r2SCAN meta-GGA gives NbNiPt₂ (space group Pmmn) an energy above hull of 0.0 meV/atom, a cohesive energy of 6.26 eV/atom, a states at Fermi level of 0.48 per eV per atom, an unenhanced Sommerfeld coefficient of 4.56 mJ/(mol K²), a density of 15.49 g/cm³ and a formation energy with spin-orbit coupling of -0.641 eV/atom.
r2SCAN meta-GGA predicts that LaCo₃ (space group Pmmn) has an energy above hull of 11 meV/atom, a cohesive energy of 4.55 eV/atom, a states at Fermi level of 0.57 per eV per atom, an unenhanced Sommerfeld coefficient of 5.40 mJ/(mol K²) and a density of 7.27 g/cm³.
r2SCAN meta-GGA predicts that Y₂NiAg (space group P4/mmm) has an energy above hull of 34 meV/atom, a cohesive energy of 4.25 eV/atom, a states at Fermi level of 0.77 per eV per atom, an unenhanced Sommerfeld coefficient of 7.28 mJ/(mol K²) and a density of 6.67 g/cm³.
r2SCAN meta-GGA predicts that Zr₃Au₂Zn₇ (space group R-3m) has an energy above hull of 34 meV/atom, a cohesive energy of 3.21 eV/atom, a states at Fermi level of 0.52 per eV per atom, an unenhanced Sommerfeld coefficient of 14.6 mJ/(mol K²), a density of 9.36 g/cm³ and a formation energy with spin-orbit coupling of -0.370 eV/atom.
r2SCAN meta-GGA gives Pt₅Ag₃ (space group Amm2) an energy above hull of 26 meV/atom, a cohesive energy of 4.66 eV/atom, a states at Fermi level of 0.84 per eV per atom, an unenhanced Sommerfeld coefficient of 15.92 mJ/(mol K²), a density of 16.99 g/cm³ and a formation energy with spin-orbit coupling of -0.024 eV/atom.
r2SCAN meta-GGA gives SrHfTeO6 (space group P-31c) an isochoric heat capacity (50 K) of 33.3 J/(mol K), an isochoric heat capacity (100 K) of 73.8 J/(mol K), an isochoric heat capacity (200 K) of 133.2 J/(mol K), an isochoric heat capacity (298 K) of 169.2 J/(mol K), an isochoric heat capacity (600 K) of 207.0 J/(mol K) and an isochoric heat capacity (1000 K) of 217.8 J/(mol K).
r2SCAN meta-GGA gives SrSi₇N₁₀ (space group Pc) an isochoric heat capacity (50 K) of 27 J/(mol K), an isochoric heat capacity (100 K) of 74 J/(mol K), an isochoric heat capacity (200 K) of 173 J/(mol K), an isochoric heat capacity (298 K) of 252 J/(mol K), an isochoric heat capacity (600 K) of 373 J/(mol K) and an isochoric heat capacity (1000 K) of 418 J/(mol K).
r2SCAN meta-GGA gives VMoP₂ (space group P-3m1) an energy above hull of 25 meV/atom, a cohesive energy of 5.06 eV/atom, a states at Fermi level of 0.45 per eV per atom, an unenhanced Sommerfeld coefficient of 4.24 mJ/(mol K²) and a density of 6.28 g/cm³.
r²SCAN, harmonic gives Cu₄Cd₂Zn (space group R-3) (element: Zn) a ratio of the lowest phonon gap's upper edge to its lower (1 if there is no gap) by r2SCAN of 1.05, a zero-point energy by r2SCAN of 24.7 meV per atom, a vibrational entropy at 298 K by r2SCAN of 274.4 J/(mol K), a mean frequency of Zn's vibrations by r2SCAN of 131 cm⁻¹, a mean force constant of Zn by r2SCAN of 81 N/m and a root-mean-square displacement of Zn along one axis at 0 K by r2SCAN of 0.0505 Å.
r2SCAN meta-GGA predicts that Zr₃Zn₅ (space group Cmcm) has an energy above hull of 45 meV/atom, a cohesive energy of 3.37 eV/atom, a states at Fermi level of 0.61 per eV per atom, an unenhanced Sommerfeld coefficient of 11.52 mJ/(mol K²) and a density of 7.16 g/cm³.
r2SCAN meta-GGA gives TiPdZnIn (space group F-43m) an energy above hull of 82 meV/atom, a cohesive energy of 3.54 eV/atom, a states at Fermi level of 0.49 per eV per atom, an unenhanced Sommerfeld coefficient of 4.60 mJ/(mol K²) and a density of 8.48 g/cm³.
r²SCAN+rVV10 gives Y₈SiTe₄S₃ (space group R-3m) an energy above hull of 20 meV/atom, a cohesive energy of 5.49 eV/atom, a states at Fermi level of 0.40 per eV per atom, an unenhanced Sommerfeld coefficient of 15.0 mJ/(mol K²), a density of 5.51 g/cm³ and a formation energy with spin-orbit coupling of -1.806 eV/atom.
r2SCAN meta-GGA predicts that In11S16 (space group P-4m2) has an energy above hull of 18 meV/atom, a cohesive energy of 3.47 eV/atom, a states at Fermi level of 0.14 per eV per atom, an unenhanced Sommerfeld coefficient of 8.9 mJ/(mol K²) and a density of 4.54 g/cm³.
r²SCAN+rVV10 gives a-Si₂₄.₅B₁₃.₂O₄₉.₂N₁₃.₁ (remark: a learned potential made the glass; the cells have voids) a vibrational entropy at 300 K of 1.53 k_B per atom and a zero-point energy of 115 meV/atom.
r2SCAN meta-GGA gives La₂RhPd (space group Amm2) an energy above hull of 15 meV/atom, a cohesive energy of 5.17 eV/atom, a states at Fermi level of 0.58 per eV per atom, an unenhanced Sommerfeld coefficient of 5.44 mJ/(mol K²) and a density of 8.24 g/cm³.
PBEsol+DMFT gives the Ti₄AlSb (110) surface (space group C2/m) (3.4 Å thick film) an electronic heat capacity coefficient γ of 31.218 mJ/(mol K²).